Calculated properties

When Pm-3m RuAl(110) on F-43m InAs(110) is calculated with r2SCAN+rVV10 with HSE06 band edges (remark: this method failed a lab check: a barrier's change between two metals on one substrate), the n-type Schottky barrier height is -0.524 eV and the p-type Schottky barrier height is 0.815 eV.
When NiSi64 (space group R-3m) is calculated with HSE06, the calculated bandgap is 0.9 eV.
We ran r2SCAN+rVV10 on Ba3InN (space group C2/m) and found that its elastic stiffness C46 is -0.6 GPa.
When a rhombohedral Ba2NF(10-14)/trigonal Ce2N2Se(01-11) junction is calculated with r2SCAN+rVV10 with HSE06 band edges, the VBO (Ba2NF relative to Ce2N2Se) is 0.16 eV and the CBO (Ba2NF relative to Ce2N2Se) is 0.12 eV.
We ran r2SCAN on hexagonal Ni3In (at 8 GPa) and found that its mean density of states in a window of roughly ±0.2 eV centred on E_F is 0.824 states/eV per atom, its electron spin polarization in an energy window around E_F is -62.86 % and its maximum spin magnetic moment on a single atom is 0.312 Bohr magnetons.
When VFe2B4 (space group Immm) is calculated with r2SCAN, the EFG V_zz (V) is 1.42 ×10²¹ V/m², the EFG asymmetry parameter η at the V site is 0.69, the modulus of the vanadium nuclear quadrupole coupling e²Qq/h is 1.78 MHz, the highest pure quadrupole resonance frequency of vanadium is 0.362 MHz, the EFG V_zz (Fe) is -3.29 ×10²¹ V/m² and the EFG asymmetry parameter η at the Fe site is 0.15.
When wurtzite-stannite copper zinc tin sulphide is calculated with r2SCAN + SOC (remark: The undoped crystal's own electrons and holes change the coefficient by 10 μV/K or more up to 10¹⁹ per cm³ at 600 K and up to 10²⁰ at 900 K, and the second set's often at heavier doping and lower temperature too. Those values, of which some even have their sign reversed, hang on the gap, and on giving electrons and holes the same relaxation time. r2SCAN usually makes a gap too narrow. HSE06 gives these bands a gap of 1.22 eV), the Seebeck coefficient along a at zero doping and T = 300 K is -276 μV K⁻¹, the Seebeck coefficient along a at zero doping and T = 600 K is -169 μV K⁻¹, the Seebeck coefficient along a at zero doping and T = 900 K is -127 μV K⁻¹, the S_b (undoped, 300 K) is -599 μV K⁻¹, the S_b (undoped, 600 K) is -302 μV K⁻¹ and the S_b (undoped, 900 K) is -200 μV K⁻¹.
We ran r2SCAN+rVV10 on CO2 (carbon dioxide) (space group Cmce) (at 1 GPa) and found that its electron band mass is 0.72 m0.
We ran r2SCAN+rVV10 on cubic Mg2Sn(111) deposited on rhombohedral Bi2GeTe4(0001) and found that its ideal work of separation is 0.440 J m⁻², its minimum interfacial distance is 2.89 angstrom and its interface dipole Δ is -0.662 eV.
We ran r2SCAN on La2MnScS6 (space group P21/c) and found that its modulus of the manganese nuclear quadrupole coupling e²Qq/h is 16.2 MHz, its highest pure quadrupole resonance frequency of manganese is 4.36 MHz, its EFG V_zz (Sc) is -3.79 ×10²¹ V/m², its EFG asymmetry parameter η at the Sc site is 0.97, its modulus of the scandium nuclear quadrupole coupling e²Qq/h is 20.1 MHz and its highest pure quadrupole resonance frequency of scandium is 3.88 MHz.
When Ti7Sn3O20 (space group Cmmm) is calculated with r2SCAN (remark: has imaginary modes), the most negative phonon frequency is -81 cm^-1 and the frequency of the highest phonon mode is 800 cm^-1.
We ran LDA on KScS2 (space group P63/mmc) and found that its calculated minimum direct band gap is 2.407 eV.
When a rhombohedral BaGeF6(01-12)/rhombohedral BaTiO3(11-20) junction is calculated with r2SCAN+rVV10 with HSE06 band edges, the VBO (BaGeF6 relative to BaTiO3) is -3.73 eV and the CBO (BaGeF6 relative to BaTiO3) is 1.16 eV.
When La2MgIr3Si4 (space group P-4m2) is calculated with r2SCAN, the unscreened Drude plasma frequency ħω_p is 3.80 eV, the smallest eigenvalue of the unscreened plasma frequency tensor is 2.22 eV, the energy of the lowest plasmon mode is 15.98 eV, the localised surface plasmon Q factor (−ε_1/ε_2) for 633 nm light is 0.30, the opaque-surface solar absorptance α_sol is 43 % and the visible transmittance T_vis at a film thickness of 10 nm is 38 %.
When LiBa4Ta3O12 (space group P63mc) is calculated with HSE06+D3, the calculated bandgap is 4.7 eV.
We ran r2SCAN on ZrPd6Ga (space group P4/mmm) and found that its ΔH_f is -0.7 eV/atom.
When conduction-band electrons in InAl2P3 (space group Cc) is calculated with r2SCAN + SOC, the Seebeck coefficient α for a doping density of 1e+18/cm³ at room temperature is -436 μV K⁻¹, the Seebeck coefficient α for a doping density of 1e+19/cm³ at room temperature is -252 μV K⁻¹, the Seebeck coefficient α for a doping density of 1e+20/cm³ at room temperature is -110 μV K⁻¹ and the Seebeck coefficient α for a doping density of 1e+21/cm³ at room temperature is -31 μV K⁻¹.
We ran vdW-DF3-opt2 on PdSe (space group R-3m) and found that its ΔH_f is -0.2 eV/atom.
We ran r2SCAN+rVV10 on TeS2 (tellurium disulfide) (space group R-3m) and found that its mean net atomic charge of Te from Bader analysis is 1.24 e and its mean net atomic charge of S from Bader analysis is -0.62 e.
When Cu2BeGeS4 (space group I-4) is calculated with r2SCAN, the energy cost of the most favourable interchange of two atoms of different species is 0.55 eV.
When MgPt7Bi2P2 (space group I4/mmm) is calculated with r2SCAN, the phosphorus 3p occupation number per atom is 3.5 and the mean energy of the filled phosphorus 3p states measured from the Fermi level is -4.92 eV.
We ran r2SCAN+rVV10 shifted to the HSE06 gap on ZnBeTe2 (space group I-42d) and found that its zero-frequency electronic refractive index is 2.68, its electronic part of the relative permittivity (ε_el) is 7.19, its optical constant n at 589 nm is 2.87, its long-wavelength refractive-index anisotropy is 0.027, its birefringence (λ = 589 nm) is 0.034 and its reciprocal dispersive power is 12.
When K2CaPbBr6 (space group Fm-3m) is calculated with PBEsol, the average volume per atom is 38 Å^3/atom.
When Cu4FeGe2S7 (space group C2) is calculated with r2SCAN and PBEsol+U, the elastic stiffness C46 is -2.2 GPa.